Computed values

r²SCAN predicts that NaPr3Ge4O13 (space group P-1) has an electron mass (at 10° from c) of 0.43 m_e, an electron mass (at 17° from the normal to the ac plane) of 0.46 m_e and an electron mass (at 14° from a) of 0.48 m_e.
r²SCAN predicts that the (011) surface of ErZn2 (space group Imma) (ending in ErZn over Zn) has a surface energy of 1.15 J/m2.